{"formula": "PtO2N2", "sg": "No. 166", "case": "substitutional Cl impurity at the O site, in equilibrium with the host's decomposition products", "xc": "r²SCAN+rVV10 with HSE06 band edges", "remark": "further charges may be stable", "ΔHf (EF = E_VBM + Eg/2) [eV]": 1.99}
{"formula": "C13H9MnNO5", "sg": "No. 74", "xc": "r²SCAN+rVV10 and HSE06", "centre of the most intense infrared absorption band [cm-1]": 1576, "integrated intensity of the strongest infrared absorption band [km/mol]": 2157, "infrared intensity sum [km/mol]": 6987, "frequency of the highest polar LO mode [cm-1]": 3267}